| Compound | Symmetry | Method | Result |
|---|---|---|---|
| Ca2Cu(PO4)2 | P-1 | r²SCAN+U+rVV10 | modulus of rigidity 33 GPa; Young's modulus E 86 GPa |
| BaAuZn2Ga | I4mm | r2SCAN meta-GGA | modulus of rigidity 15.3 GPa; Young's modulus E 42.4 GPa; Poisson's ratio σ 0.38; mass density 7.99 g/cm^3; bulk modulus of elasticity 59.7 GPa; universal elastic anisotropy index 8.2 |
| Ag3Zn3Al2 | C2/m | r2SCAN meta-GGA | modulus of rigidity 24.2 GPa; Young's modulus E 66.7 GPa; Poisson's ratio σ 0.38; mass density 7.47 g/cm^3; bulk modulus of elasticity 86.9 GPa; universal elastic anisotropy index 5.4 |
| Li2Sc6Sb3Te6 | C2/m | r2SCAN meta-GGA | modulus of rigidity 23 GPa; Young's modulus E 57 GPa |